Computed values

r2SCAN+rVV10 predicts that Rb2La2PaS6 in C2/m has a cell volume V of 708.8 Å³, a number of formula units Z of 2 and a volume per atom of 32.22 Å³.
r2SCAN predicts that NiPt2Zn3Sn3 in I-4m2 has a conventional cell volume (Z = 2) of 336.2 Å³ and a volume per atom of 18.68 Å³.